With hybrid DFT (HSE06), we obtain for Mn3SnN antiperovskite (remark: doubtful) a unit cell volume of 81.56 Å³ and a number of formula units Z of 1.
With DFT (PBE), we obtain for Pt3In3Sn2 [Pmm2] a conventional cell volume of 186.2 Å³ and a number of formula units Z of 1.
Calculations on Ni8Ir18Au [Immm] with DFT (r2SCAN) yield a unit cell volume of 717.7 Å³, a number of atoms in the cell of 54 and a volume per atom of 13.29 Å³.
With PET-OMat-S (machine-learned potential), we obtain for AgGeBi [P3m1] a volume of the conventional unit cell of 72.70 Å³ and a number of atoms in the cell of 3.
Calculations on HfTi7N8O4 [Imm2] with DFT (r2SCAN) yield a volume of the conventional unit cell of 578.5 Å³ and a number of formula units Z of 2.
With DFT (r2SCAN), we obtain for Mn2GeSe4 [I-42m] (remark: doubtful: it relaxed to a cell whose proportions differ from the given one's by over 8%) a unit cell volume (Z = 2) of 369.2 Å³.
With DFT (PBE), we obtain for dicalcium hexaborate (Ca2B6O11) [C2] a conventional cell volume of 399.8 Å³, a number of formula units Z of 2 and a volume per atom of 10.52 Å³.
With DFT (r2SCAN), we obtain for Ni5CuZn2 [Pbam] a cell volume V (16 atoms) of 178.2 Å³.
With HISS, we obtain for Ga2AlB2Sb5 [R3m] a volume of the conventional unit cell (hexagonal axes) of 720.7 Å³ and a number of atoms in the cell of 30.
With MS2, we obtain for CdCl2-type nickel diiodide a volume of the unit cell (hexagonal axes, 9 atoms) of 278.9 Å³ and a volume per atom of 30.99 Å³.
With DFT (PBEsol), we obtain for Gd3MoO6 [R-3] (remark: doubtful) a cell volume (hexagonal axes) of 852.4 Å³ and a number of atoms in the cell of 60.
Calculations on Al4NSb3 [Cmmm] with DFT (LDA) (remark: doubtful: it relaxed to a cell whose proportions differ from the given one's by over 8%) yield a unit cell volume of 297.0 Å³, a number of atoms in the cell of 16 and a volume per atom of 18.56 Å³.
With r2SCAN+rVV10, we obtain for Fr2IBr5 [Cm] a unit cell volume of 662.6 Å³ and a number of formula units Z of 2.
Calculations on CaTl3F [P4/nmm] with r2SCAN+rVV10 yield a volume of the unit cell (10 atoms) of 240.8 Å³.
Calculations on UTe2Cl [Cmcm] with r2SCAN+rVV10 yield a volume of the unit cell of 470.4 Å³ and a number of atoms in the cell of 16.
Calculations on Zr3Zn4Sn2 [C2/m] with DFT (r2SCAN) yield a unit-cell volume (Z = 2) of 337.9 Å³.
Calculations on CaRhBi2 [P4/nmm] with r2SCAN+rVV10 yield a cell volume (8 atoms) of 202.6 Å³.
With DFT (r2SCAN), we obtain for LiTi9Co2C9 [P4/mmm] a cell volume (Z = 1) of 219.7 Å³.
With DFT (PBEsol), we obtain for RuCu4Ni [Amm2] a unit cell volume of 139.6 Å³ and a number of atoms in the cell of 12.
Calculations on LaMg2Zn2 [C2/m] with WC yield a unit cell volume of 226.3 Å³, a number of atoms in the cell of 10 and a volume per atom of 22.63 Å³.
With optB88-vdW, we obtain for Hf4CN3 [Pmmm] a cell volume of 94.99 Å³ and a number of formula units Z of 1.
Calculations on NaSrHgBi [F-43m] with DFT (PBEsol) yield a conventional cell volume (Z = 4) of 471.9 Å³.
With DFT (PBEsol), we obtain for TaPtSi [P6_3mc] a unit cell volume (Z = 2) of 90.88 Å³.
With DFT (PBEsol), we obtain for Sn2Ge2SeTe3 [Cm] a unit-cell volume (16 atoms) of 441.8 Å³.
Calculations on LaCoP4 [Pbam] with DFT (PBE) yield a unit cell volume (24 atoms) of 431.8 Å³.
With DFT (PBE), we obtain for ZrTi2Mo3N6 [P3m1] a volume of the unit cell of 123.1 Å³ and a number of atoms in the cell of 12.
Calculations on Ca2ZnGe [Fm-3m] with DFT (r2SCAN) yield a volume of the unit cell of 380.5 Å³ and a number of formula units Z of 4.
With DFT (r2SCAN), we obtain for Li3AuS2 [Ibam] a unit cell volume of 410.2 Å³ and a number of atoms in the cell of 24.
With CHGNet 0.3.0 (machine-learned potential), we obtain for MgCAg3 [Pm-3m] a unit cell volume of 81.66 Å³, a number of formula units Z of 1 and a volume per atom of 16.33 Å³.
With DFT (PBE), we obtain for wurtzite ZnSe [P63mc] a conventional cell volume of 94.26 Å³ and a number of formula units Z of 2.
Calculations on MnPdNiGa [I-4m2] with DFT (r2SCAN) yield a unit cell volume of 106.6 Å³ and a number of atoms in the cell of 8.
With r2SCAN+rVV10, we obtain for InAsTe3 [R3m] a unit cell volume (hexagonal axes) of 447.8 Å³ and a number of formula units Z of 3.